Simulation summary

## Ni3RhZn (P21/m)
r²SCAN results
local magnetic moment on Rh: 0.57 Bohr magnetons